{"compound": "SrGe(BO3)2", "space_group": "R-3", "system": "at 600 K", "method": "r2SCAN", "lattice heat conductivity [W/mK]": 4.8, "lattice thermal conductivity without isotope scattering [W/mK]": 4.9, "lattice thermal conductivity at a grain size of 100 nm [W/mK]": 3.7, "thermal diffusivity α (lattice only) [mm²/s]": 1.5, "CV/V [MJ/(m³ K)]": 3.22, "heat-capacity-weighted mean anharmonic linewidth relative to frequency (%)": 2.7}
{"compound": "Ba3AlO4", "space_group": "Pnma", "system": "at 300 K", "method": "r2SCAN", "phononic part of the thermal conductivity for heat flow along the crystallographic a axis [W/mK]": 1.5, "lattice contribution to the b-axis thermal conductivity [W/mK]": 1.6, "κL,c [W/mK]": 1.5}
{"compound": "germanium(II) selenide", "space_group": "R-3m", "system": "evaluated at temperature T = 600 K", "method": "r2SCAN+rVV10", "lattice heat conductivity [W/mK]": 2.6, "lattice thermal conductivity without isotope scattering [W/mK]": 2.6, "lattice thermal conductivity at a grain size of 100 nm [W/mK]": 2.1, "thermal diffusivity α (lattice only) [mm²/s]": 1.5, "CV/V [MJ/(m³ K)]": 1.73, "heat-capacity-weighted mean anharmonic linewidth relative to frequency (%)": 3.7}
{"compound": "BeSiAsP", "space_group": "I2₁2₁2₁", "system": "evaluated at temperature T = 300 K", "method": "r2SCAN", "phononic part of the thermal conductivity for heat flow along the crystallographic a axis [W/mK]": 100, "lattice contribution to the b-axis thermal conductivity [W/mK]": 110, "κL,c [W/mK]": 92}